Calculations on Ga5Gd3O12 garnet with r²SCAN+rVV10 yield a conventional cell volume of 1878 Å³ and a number of atoms in the cell of 160.
With r²SCAN, we obtain for rhombohedral Rh-Pt compound RhPt3 (space group R-3m) a conventional cell volume (hexagonal axes, Z = 3) of 179.0 Å³.
Calculations on tetragonal magnesium palladium hydride (Mg2PdH4) (space group I4/mmm) with PET-MAD-S 1.6 (machine-learned potential) yield a conventional cell volume (Z = 2) of 126.6 Å³.
Calculations on trigonal SnHf2S3Se3 (space group P3m1) with r²SCAN+D3(BJ) yield a conventional cell volume of 215.5 Å³ and a number of formula units Z of 1.
Calculations on tetragonal scandium niobium oxide (ScNbO4) (space group P-4m2) with MACE-MPA-0+D3(BJ) (machine-learned potential) yield a conventional cell volume of 63.80 Å³ and a number of atoms in the cell of 6.
Calculations on PdAuSb2 (space group P-3m1) with PBEsol yield a conventional cell volume (4 atoms) of 86.80 Å³.
Calculations on H3OCl (space group R3m) with LDA (remark: doubtful: it relaxed to a cell whose proportions differ from the given one's by over 8%) yield a conventional cell volume (hexagonal axes) of 148.7 Å³ and a number of atoms in the cell of 15.
Calculations on monoclinic GaAlPSb (space group Pm) with LDA yield a conventional cell volume of 189.8 Å³ and a number of formula units Z of 2.